Calculated properties

LaPdRuY (F-43m, cubic) by r2SCAN -> unit cell volume (16 atoms) 350.9 Å³
Ti2SnO6 (C2) by rSCAN -> unit cell volume (Z = 2) 318.3 Å³
pyrochlore Lu2O7V2 by HSE06 -> unit cell volume 967.9 Å³, number of atoms in the cell 88
Ba3Au2P4 (C2/m) by PET-OMat-S (machine-learned potential) -> unit cell volume 462.4 Å³, number of formula units Z 2
CoMnNiPd (Pmmm, orthorhombic) by PET-OMat-S (machine-learned potential) -> unit cell volume (Z = 1) 50.09 Å³
NbAs (Fm-3m) by PBE -> unit cell volume (8 atoms) 148.3 Å³
CoPt5 (P4/mmm, tetragonal) by BEEF-vdW (remark: doubtful) -> unit cell volume (Z = 1) 91.31 Å³
KScHf2O6 (I-42m) by r2SCAN -> unit cell volume (Z = 2) 252.5 Å³
NiSb2 (Pa-3) by r2SCAN+rVV10 -> unit cell volume (12 atoms) 243.6 Å³
Pb5SeTe4 (R3m) by PET-OMat-S (machine-learned potential) (remark: doubtful: it relaxed to a cell whose proportions differ from the given one's by over 8%) -> unit cell volume (hexagonal axes) 1350 Å³, number of formula units Z 3
BiSb3Te6 (R3m, rhombohedral) by PBE+D3(BJ) -> unit cell volume (hexagonal axes) 955.8 Å³, number of atoms in the cell 30
SrAgZnSi2 (I-4m2) by r2SCAN -> unit cell volume (10 atoms) 195.5 Å³